When Sr2CrTiO6 in C2/m, no. 12 is calculated with r2SCAN+U, the shear modulus is 111 GPa, the E-modulus is 279 GPa, the Poisson's coefficient ν is 0.25, the mass per unit volume is 5.34 g cm⁻³, the bulk modulus B is 188 GPa and the universal anisotropy index A^U is 0.06.
When SrSeS in Cmcm, no. 63 is calculated with DFT (LDA), the volume per atom is 25.4 Å3/atom.
We ran r2SCAN+SOC on Cs2AgYCl6 in Fm-3m, no. 225 and found that its SOC-corrected r2SCAN band gap is 4.43 eV.
We ran PET-OMAD-S (machine-learned potential) on half-Heusler TiIrSb and found that its B_0 is 178 GPa.
We ran PBEsol+SOC on the (100) surface plane of UBi2 in P4/nmm, no. 129 (4.4 Å film) (remark: not the ground state; doubtful: the cells may differ in a second way, such as a distortion that only some of them made, so their differences needn't come from the stated change) and found that its surface energy is 0.86 J/m^2.
We ran DFT-HSE06 on Cs2K4Cu2O5 in C2/m, no. 12 and found that its calculated smallest valence-to-conduction band separation at the same k-point is 2.85 eV.
We ran r2SCAN+rVV10 on Rb2RuBrCl5 in I4mm, no. 107 and found that its energy above the convex hull is 3 meV/atom, its cohesive energy (E_coh) is 3.33 eV per atom and its mass per unit volume is 3.61 g cm⁻³.
When In2GaBSb2As2 in Pmm2, no. 25 (on the lattice of In2GaBSb2P2) is calculated with PET-OMAD-S (machine-learned potential) (remark: doubtful: it relaxed to a cell whose proportions differ from the given one's by over 8%), the lowest Γ-point phonon frequency excluding acoustic modes (imaginary reported as negative) is 24.56 cm-1.